Simulation summary

Zr4CN3 (Cmmm, #65)
functional: MS0
cell volume V: 196.6 Å³
number of atoms in the cell: 16
volume per atom: 12.29 Å³

molybdenum cobalt nickel silicide MoCoNiSi6 (Imm2, #44)
functional: PBEsol
cell volume V: 245.8 Å³
number of atoms in the cell: 18

yttrium lutetium phosphide YLuP (P4/nmm, #129)
functional: PBEsol
cell volume V (Z = 2): 129.8 Å³

sodium bismuth titanate (NaBiTi2O6) (C2/m, #12)
functional: optPBE-vdW
cell volume V: 313.1 Å³
number of atoms in the cell: 20

lithium aluminum disulfide (LiAlS2) (P-3m1, #164)
functional: PBEsol
cell volume V: 62.35 Å³
number of formula units Z: 1

K2MgC2O6 (R-3m, #166)
functional: MACE-MPA-0 (machine-learned potential)
cell volume V (hexagonal axes): 425.1 Å³
number of atoms in the cell: 33
volume per atom: 12.88 Å³

In2Ga2N3Sb (R3m)
functional: HSE06
cell volume V (hexagonal axes, Z = 3): 412.1 Å³
volume per atom: 17.17 Å³

barium magnesium oxide BaMg3O4 (Pm-3m, #221)
functional: MACE-MPA-0 (machine-learned potential)
cell volume V: 114.6 Å³
number of formula units Z: 1

Ti3BO (R-3m, #166)
functional: r²SCAN
cell volume V (hexagonal axes): 350.4 Å³
number of formula units Z: 6
volume per atom: 11.68 Å³

TiPd5Cu2 (I4/mmm)
functional: r²SCAN
cell volume V: 224.3 Å³
number of formula units Z: 2
volume per atom: 14.02 Å³

ordered Mg0.5Hg0.5MnTe2 (R3m, #160)
functional: MACE-MPA-0+D3(BJ) (machine-learned potential)
remark: not the ground state
cell volume V (hexagonal axes): 788.9 Å³
number of atoms in the cell: 24

Ge9O3N10 (P6_3, #173)
functional: r²SCAN
cell volume V: 561.0 Å³
number of atoms in the cell: 44
volume per atom: 12.75 Å³

calcium thorium bromide CaThBr6 (Pmma, #51)
functional: rVV10
cell volume V: 472.7 Å³
number of formula units Z: 2

LaSbP2 (Cm, #8)
functional: r²SCAN
cell volume V: 198.2 Å³
number of formula units Z: 2
volume per atom: 24.78 Å³

copper hafnium arsenide CuHfAs2 (R-3m, #166)
functional: SevenNet-l3i5 (machine-learned potential)
remark: doubtful: it relaxed to a cell whose proportions differ from the given one's by over 8%
cell volume V (hexagonal axes, 12 atoms): 219.4 Å³

platinum tantalum silicide Pt2TaSi (Pmc2_1, #26)
functional: PET-OMAD-S (machine-learned potential)
cell volume V: 122.6 Å³
number of atoms in the cell: 8
volume per atom: 15.33 Å³

rubidium hafnium oxide Rb2HfO3 (Cmcm, #63)
functional: r²SCAN
cell volume V (Z = 4): 463.7 Å³
volume per atom: 19.32 Å³

Ti-Rh-In-Sn compound Ti3Rh6In2Sn (Immm, #71)
functional: HSE06
cell volume V: 367.9 Å³
number of formula units Z: 2
volume per atom: 15.33 Å³

magnesium cobalt aluminum oxide MgCoAl4O8 (F-43m, #216)
functional: HSE06
cell volume V (56 atoms): 528.8 Å³
volume per atom: 9.443 Å³

ZnGaAlSe3Te (P1, #1)
functional: N12
cell volume V: 178.1 Å³
number of formula units Z: 1

Pb3Zr2TiO9 (P3m1)
functional: SevenNet-0+D3(BJ) (machine-learned potential)
cell volume V: 211.4 Å³
number of formula units Z: 1

In2Ga2AlAs4P (Cm, #8)
functional: PBEsol
cell volume V: 483.7 Å³
number of formula units Z: 2

Au-Ag-In-Sn compound Au2Ag3In5Sn2 (Cm, #8)
functional: PBEsol
cell volume V: 520.8 Å³
number of atoms in the cell: 24
volume per atom: 21.70 Å³

CsNbI5Cl (P1, #1)
functional: PBEsol
cell volume V: 310.1 Å³
number of formula units Z: 1
volume per atom: 38.76 Å³

Sr-Ni-Cu compound SrNi2Cu3 (P6/mmm, #191)
functional: BLYP
cell volume V: 97.26 Å³
number of atoms in the cell: 6

Cs2SiOTe2 (P2_1/m, #11)
functional: r²SCAN
cell volume V (Z = 2): 468.6 Å³

scandium aluminum gallium nitride ScAlGaN3 (P3m1, #156)
functional: PBE
cell volume V: 59.68 Å³
number of formula units Z: 1

nickel boride Ni4B3 (C2/c, #15)
functional: r²SCAN
cell volume V (Z = 4): 233.5 Å³
volume per atom: 8.339 Å³

yttrium scandium tin carbide YSc2SnC (P4/mmm, #123)
functional: vdW-DF2
cell volume V: 107.1 Å³
number of formula units Z: 1

potassium cyanamide (K2CN2) (C2/m, #12)
functional: optB86b-vdW
cell volume V: 177.3 Å³
number of formula units Z: 2

Ti3GaN (Pm-3m)
functional: r²SCAN
cell volume V: 68.53 Å³
number of formula units Z: 1

Ca-Lu-Zn compound CaLuZn4 (F-43m, #216)
functional: N12
cell volume V: 448.4 Å³
number of atoms in the cell: 24